bcc W, dilute-limit S incorporation by r2SCAN (remark: it replaces W) → heat of solution from its element 2.74 eV, heat of solution at saturation 4.10 eV
theta-Al2Cu, dilute-limit Mo incorporation by r2SCAN (remark: it replaces Al; with a chemical potential of 0.0 eV for the replaced atom) → heat of solution from its element 0.65 eV
Cr2AlC MAX phase (P63/mmc), dilute Cu solute by r2SCAN (remark: it replaces Al; with a chemical potential of -0.51 eV for the replaced atom) → heat of solution from its element 0.53 eV
Ru2SrP2 (I4/mmm), dilute fluorine-for-phosphorus substitution by r2SCAN (remark: with a chemical potential of -2.35 eV for the replaced atom) → heat of solution from its element -1.47 eV
In8SbAs7 (F-43m), dilute-limit Mn incorporation by r²SCAN+rVV10 (remark: it replaces In; with a chemical potential of -0.4 eV for the replaced atom) → heat of solution from its element 0.23 eV
β-Sn (I41/amd), dilute Ba solute by r2SCAN (remark: it replaces Sn) → heat of solution from its element -1.30 eV, change of volume 30.2 Å³ per solute atom, strongest binding with a neighbouring vacancy 0.90 eV
eta-Sn4Au (Ccce), dilute-limit Co incorporation by r2SCAN (remark: it replaces Au; with a chemical potential of -0.29 eV for the replaced atom) → heat of solution from its element 0.00 eV
Pd3S (Cmcm), dilute-limit Si incorporation by r2SCAN (remark: it replaces S; with a chemical potential of -1.05 eV for the replaced atom) → heat of solution from its element -1.24 eV
Ti4Ge3Si (P21/m), dilute-limit Co incorporation by r2SCAN (remark: it replaces Ge; with a chemical potential of 0.0 eV for the replaced atom) → heat of solution from its element 0.77 eV
NbS (P-6m2), dilute-limit Ni incorporation by r2SCAN (remark: it replaces S; with a chemical potential of -2.21 eV for the replaced atom) → heat of solution from its element -0.85 eV
Zr3RuO (Cmcm), dilute Zn solute by r2SCAN (remark: it replaces Ru; with a chemical potential of -1.31 eV for the replaced atom) → heat of solution from its element -0.64 eV
orthorhombic PtSi, dilute-limit Zr incorporation by r2SCAN (remark: it replaces Pt; with a chemical potential of -1.38 eV for the replaced atom) → heat of solution from its element -0.50 eV
V5Se4 (C2/m), dilute-limit Cu incorporation by r2SCAN (remark: it replaces V; with a chemical potential of 0.0 eV for the replaced atom) → heat of solution from its element 1.08 eV
C49-TiSi2, dilute-limit La incorporation by r2SCAN (remark: it replaces Ti; with a chemical potential of -1.64 eV for the replaced atom) → heat of solution from its element 1.75 eV
Al5Rh2 (P63/mmc), dilute-limit Sc incorporation by r2SCAN (remark: it replaces Al; with a chemical potential of -0.3 eV for the replaced atom) → heat of solution from its element -0.44 eV
tetragonal WSi2 (I4/mmm), dilute-limit Rh incorporation by r2SCAN (remark: it replaces W; with a chemical potential of -0.94 eV for the replaced atom) → heat of solution from its element -0.02 eV
rock-salt ZrN, dilute niobium-for-zirconium substitution by r2SCAN (remark: with a chemical potential of -2.72 eV for the replaced atom) → heat of solution from its element -1.13 eV
Co3W (P-6m2), dilute-limit P incorporation by r2SCAN (remark: it replaces W; Another defect let the crystal relax to a form that is 4 meV per atom lower, so the crystal may be unstable, though in a metal so small a gain may come from the sampling of k-points; with a chemical potential of 0.0 eV for the replaced atom) → heat of solution from its element -2.76 eV
Ti5Si3 (P63/mcm), dilute P solute by r2SCAN (remark: it replaces Si; with a chemical potential of -2.13 eV for the replaced atom) → heat of solution from its element -3.29 eV
MoP (P-6m2), dilute-limit Y incorporation by r2SCAN (remark: it replaces Mo; with a chemical potential of -1.16 eV for the replaced atom) → heat of solution from its element -0.67 eV